First-principles data

formula & space group & case & method & calculated band gap [eV] \\
\hline
orthorhombic CuS$_{3}$Br & #53 & - & HSE06 & 2.48 \\
InGaAsSb & P4mm & +1.5% biaxial strain in the (001) plane, other dimensions held & HISS+SOC & 0.00 \\
SiH2Br2 & C2/c & at 2 GPa & HSE06+D3 & 5.97 \\
orthorhombic Al$_{2}$AmCmO$_{6}$ & #44 & - & HSE06 & 2.75 \\